Calculated properties

We ran DFT-r2SCAN on A15 AuV3 (space group Pm-3n) and found that its shear modulus μ is 81 GPa.